{"compound": "Na3LiTh2Se6", "space_group": "C2/m", "method": "r2SCAN+rVV10", "volume per atom [Å³ per atom]": 26.2}
{"compound": "Ag₃Bi₃SnS₈", "space_group": "R-3m, rhombohedral", "method": "r2SCAN shifted to the HSE06 gap", "computed absorption edge offset above Eg [eV]": 0.63, "direct absorption onset at α = 10 μm⁻¹ [eV]": 2.07, "direct optical absorption coefficient α at λ = 589 nm [per μm]": 11, "theoretical maximum power conversion efficiency of a 0.5 μm thick solar cell from direct absorption [%]": 15.6}